First-principles data

r2SCAN with HSE06 band edges run on Be2Sn2As3P (C2), Cr on Sn's site, in the growth that favours it most finished: E_form at the VBM (q = 0) = 1.53 eV, E_form at the VBM (q = -1) = 2.18 eV, E_form at the VBM (q = -2) = 3.48 eV, E_form at the VBM (q = -3) = 5.40 eV
r2SCAN with HSE06 band edges run on CuPdSbS3 (P212121, no. 19), vacant sulfur site (Va_S), 4a site at x = 0.22, y = 0.13, z = 0.91, growth conditions giving the lowest defect formation energy finished: E_form at the VBM (q = 0) = 1.44 eV
r2SCAN with HSE06 band edges run on double perovskite Ba2MgMoO6, vacant molybdenum site (Va_Mo), optimal growth conditions for forming the defect finished: E_form at the VBM (q = +3) = 1.88 eV, E_form at the VBM (q = +1) = 5.01 eV, E_form at the VBM (q = -1) = 8.74 eV, E_form at the VBM (q = -2) = 10.75 eV, E_form at the VBM (q = -3) = 13.46 eV
r2SCAN with HSE06 band edges run on weberite-type Y3TaO7 (C2221, no. 20), vacant yttrium site (Va_Y), 4a site at x = -0.03, y = 0, z = 0, growth conditions giving the lowest defect formation energy finished: E_form at the VBM (q = +2) = 3.82 eV, E_form at the VBM (q = +1) = 4.65 eV, E_form at the VBM (q = 0) = 5.41 eV, E_form at the VBM (q = -2) = 7.62 eV, E_form at the VBM (q = -3) = 9.00 eV
r2SCAN with HSE06 band edges run on marcasite iron ditelluride, vacant tellurium site (Va_Te), optimal growth conditions for forming the defect (remark: further charges may be stable) finished: E_form at the VBM (q = -1) = 3.07 eV, E_form at the VBM (q = -2) = 3.72 eV, E_form at the VBM (q = -3) = 4.41 eV, E_form at the VBM (q = -4) = 5.83 eV
r2SCAN with HSE06 band edges run on MgBeO2 (Pna21), Cl on O's site, site 4a at 0.11 0.15 0.43, in the growth that favours it most finished: E_form at the VBM (q = +1) = -2.93 eV, E_form at the VBM (q = 0) = 3.50 eV
r2SCAN+rVV10 with HSE06 band edges run on Cu2ZrTe3 (C2/m, no. 12), vacant copper site (Va_Cu), 4i site, fractional coordinates 0.29, 0, 0.58, growth regime where this defect forms most readily finished: E_form at the VBM (q = 0) = 0.17 eV, E_form at the VBM (q = -1) = 0.19 eV
r2SCAN with HSE06 band edges run on CaSi(BO3)2 (R-3, no. 148), silicon-on-boron antisite defect (Si_B), optimal growth conditions for forming the defect finished: E_form at the VBM (q = +1) = -2.86 eV, E_form at the VBM (q = 0) = 3.15 eV, E_form at the VBM (q = -1) = 8.82 eV